Simulation summary

At the r2SCAN+rVV10 level, C25H35NO4 [P1] shows an electron effective mass m* of 13.00 m0. At the r2SCAN level, cubic BiMgPd [F-43m] shows a ħω_max of 26 meV. According to r2SCAN, orthorhombic C2GeSc4 [Cmcm] has an average Bader charge of Sc of 1.59 e, an average Bader charge of Ge of -1.91 e and an average Bader charge of C of -2.22 e. According to r2SCAN, CuNi3Se8 [C2/m] has a Fermi-level DOS projected onto Cu 3d orbitals (per eV per Cu atom) of 0.26, a Fermi-level DOS projected onto Ni 3d orbitals (per eV per Ni atom) of 0.47 and a Fermi-level DOS projected onto Se 4p orbitals (per eV per Se atom) of 0.41. According to r2SCAN, trigonal Fe2Si3 [P-3m1] has a plasma frequency of 4.83 eV, a root mean square (RMS) electron velocity on the Fermi surface of 4.11 ×10⁵ m/s, a resistivity–mean free path product (ρλ) of 9.45 ×10⁻¹⁶ Ω m², a minimum plasma frequency of 4.26 eV, a largest principal value of ωp of 5.09 eV and a resistivity scaling figure of merit ρλ for the best axis of 8.75 ×10⁻¹⁶ Ω m². According to r2SCAN, the random-alloy phase of Ta0.75V0.25 [Im-3m] has an energy of mixing of 45.1 meV/atom, a solid-solution interaction parameter W of 0.240 eV per shared site, a calculated density of 14.54 g/cm^3 and a relative volume of mixing ΔV_mix/V_Vegard of 1.2 %. According to r2SCAN, hexagonal Ag2BaNi3 [P6/mmm] has a hyperbolic spectral bandwidth Δ(ħω) of 0.00 eV and a mean ε2 over 800–2500 nm (interband only, no Drude term) of 31. According to LDA, tetragonal BiO2Y2 [I4/mmm] has a ΔEf of -3.00 eV per atom.